Simulation summary

Q: What does DFT-r2SCAN give for Re2BiCsO8 (P-3m1, trigonal)?
A: The cell volume V (Z = 1) is 263.0 Å³.

Q: What does DFT-r2SCAN give for PbGe4SeSTe3 (Cm, monoclinic)?
A: The cell volume V is 1086 Å³, the number of atoms in the cell is 40 and the volume per atom is 27.15 Å³.

Task: estimate the PET-OMat-S (machine-learned potential) result for Hf5Co4Ni (P4/mmm).
Answer: cell volume V 157.7 Å³, number of formula units Z 1 and volume per atom 15.77 Å³

Task: estimate the TM result for MgAu2Ga (P4/mmm).
Answer: cell volume V (Z = 1) 66.52 Å³